Calculated properties

formula & symmetry & system & method & result \\
\hline
Ag2HgSiS4 & Pmn21 & Ag on Hg's site, in the growth that favours it most & r²SCAN with HSE06 band edges & E$_f$(q = +1, E$_F$ = E$_{VBM}$) 1.05 eV; E$_f$(q = 0, E$_F$ = E$_{VBM}$) 0.63 eV; E$_f$(q = -1, E$_F$ = E$_{VBM}$) 0.70 eV; E$_f$(q = -3, E$_F$ = E$_{VBM}$) 4.84 eV \\
Ti5Rh6Ge & P2/m & - & DFT (r2SCAN) & electric field gradient (EFG) V$_{zz}$ at germanium nuclei 3.27 ×10²¹ V/m²; (V$_{xx}$ − V$_{yy}$)/V$_{zz}$ at the Ge site 0.56; Ge quadrupolar coupling magnitude 15.5 MHz; highest-frequency Ge NQR line 2.52 MHz \\